Calculated properties

barium strontium oxide (BaSr3O4) (space group Cmmm) by DFT (r2SCAN) -> mean linear expansion coefficient α at 100 K 8.3 ppm/K, mean linear expansion coefficient α at 200 K 12.3 ppm/K, mean linear expansion coefficient α at room temperature 13.5 ppm/K, mean linear expansion coefficient α at 400 K 13.9 ppm/K, mean linear expansion coefficient α at 500 K 14.2 ppm/K, mean linear expansion coefficient α at 700 K 14.4 ppm/K
D022 Mn3Ge by DFT (r2SCAN) -> mean linear expansion coefficient α at 100 K 12.7 ppm/K, mean linear expansion coefficient α at 200 K 19.6 ppm/K, mean linear expansion coefficient α at room temperature 22.0 ppm/K, mean linear expansion coefficient α at 400 K 23.0 ppm/K, mean linear expansion coefficient α at 500 K 24.0 ppm/K
chalcopyrite CuGaSe2 (space group I-42d) by DFT (r2SCAN) -> mean linear expansion coefficient α at 1000 K 10.5 ppm/K, mean linear expansion coefficient α at 1300 K 10.5 ppm/K